{"formula": "Ga3N2P", "sg": "Imm2", "xc": "r2SCAN", "cell volume V (12 atoms) [Å³]": 167.0}
{"formula": "rhombohedral cesium germanium trichloride", "xc": "HSE06+D3", "cell volume V (hexagonal axes) [Å³]": 462.3, "number of formula units Z": 3, "volume per atom [Å³]": 30.82}
{"formula": "GaInSe3", "sg": "Cmc21", "xc": "HSE06+D3", "cell volume V [Å³]": 518.1, "number of atoms in the cell": 20}
{"formula": "hexagonal nickel(II) selenide", "sg": "P63/mmc", "xc": "r2SCAN", "cell volume V (4 atoms) [Å³]": 60.76}
{"formula": "CsLaO6Si2", "sg": "P4/mmm", "xc": "PBEsol", "cell volume V (Z = 1) [Å³]": 107.3, "volume per atom [Å³]": 10.73}
{"formula": "Au3Ti4W8", "sg": "I4/mmm", "xc": "PBEsol", "cell volume V (Z = 2) [Å³]": 474.9}
{"formula": "Bi3Pd6SbSe4", "sg": "Cm", "xc": "PBE", "cell volume V (28 atoms) [Å³]": 626.2, "volume per atom [Å³]": 22.36}
{"formula": "CdSnZnZr", "sg": "Pmmm", "xc": "PET-MAD-S 1.6 (machine-learned potential)", "cell volume V (4 atoms) [Å³]": 79.49}
{"formula": "1T-NbS2", "sg": "P-3m1", "xc": "rVV10", "cell volume V [Å³]": 59.57, "number of formula units Z": 1}
{"formula": "KRbS", "sg": "F-43m", "xc": "LDA", "cell volume V [Å³]": 400.5, "number of formula units Z": 4}
{"formula": "GaGeLaY", "sg": "Amm2", "xc": "MACE-MPA-0 (machine-learned potential)", "cell volume V (Z = 2) [Å³]": 203.0}
{"formula": "Cu3AsS2Se2", "sg": "C2", "xc": "r2SCAN", "cell volume V (16 atoms) [Å³]": 315.2, "volume per atom [Å³]": 19.70}
{"formula": "FeO2Zn", "sg": "Amm2", "xc": "r2SCAN+U", "cell volume V (8 atoms) [Å³]": 92.80}
{"formula": "NiO2Y2", "sg": "I4/mmm", "xc": "r2SCAN", "cell volume V [Å³]": 173.9, "number of atoms in the cell": 10}
{"formula": "GaSbSn2Y2", "sg": "Amm2", "xc": "PBE", "cell volume V (12 atoms) [Å³]": 311.5}
{"formula": "Nb5Ta", "sg": "F-43m", "xc": "OFR2", "cell volume V (Z = 4) [Å³]": 439.1}